monoclinic Zn₃Ga₇ (space group C2/m) | r2SCAN | Zn 3d PDOS at EF (states/eV/Zn atom) 0.011 | Ga 4s PDOS at EF (states/eV/Ga atom) 0.096 | Ga 4p PDOS at EF (states/eV/Ga atom) 0.32
orthorhombic Ca₃Au₇Sn₄ (space group Imm2) | r2SCAN | Ca 3d PDOS at EF (states/eV/Ca atom) 0.34 | Au 5d PDOS at EF (states/eV/Au atom) 0.091 | Sn 5s PDOS at EF (states/eV/Sn atom) 0.059 | Sn 5p PDOS at EF (states/eV/Sn atom) 0.43
triclinic Ta₃Ni₇ (space group P-1) | r2SCAN | Ta 5d PDOS at EF (states/eV/Ta atom) 0.75 | Ni 3d PDOS at EF (states/eV/Ni atom) 0.45
cubic ScMgPdCu (space group F-43m) | r2SCAN | Sc 3d PDOS at EF (states/eV/Sc atom) 1.15 | Pd 4d PDOS at EF (states/eV/Pd atom) 0.16 | Cu 3d PDOS at EF (states/eV/Cu atom) 0.089
orthorhombic YNiSn₃ (space group Pbcm) | r2SCAN | Y 4d PDOS at EF (states/eV/Y atom) 0.67 | Ni 3d PDOS at EF (states/eV/Ni atom) 0.41 | Sn 5s PDOS at EF (states/eV/Sn atom) 0.039 | Sn 5p PDOS at EF (states/eV/Sn atom) 0.34
tetragonal Nb₂CrPd₉ (space group P4/mmm) | r2SCAN | Nb 4d PDOS at EF (states/eV/Nb atom) 0.64 | Cr 3d PDOS at EF (states/eV/Cr atom) 0.66 | Pd 4d PDOS at EF (states/eV/Pd atom) 0.10
hexagonal Nb₄InC₂Sb (space group P-6m2) | r2SCAN | Nb 4d PDOS at EF (states/eV/Nb atom) 0.58 | In 5s PDOS at EF (states/eV/In atom) 0.027 | In 5p PDOS at EF (states/eV/In atom) 0.13 | C 2p PDOS at EF (states/eV/C atom) 0.074 | Sb 5s PDOS at EF (states/eV/Sb atom) 0.033 | Sb 5p PDOS at EF (states/eV/Sb atom) 0.14
orthorhombic CaAgGa (space group Imm2) | r2SCAN | Ca 3d PDOS at EF (states/eV/Ca atom) 0.34 | Ag 4d PDOS at EF (states/eV/Ag atom) 0.051 | Ga 4s PDOS at EF (states/eV/Ga atom) 0.040 | Ga 4p PDOS at EF (states/eV/Ga atom) 0.66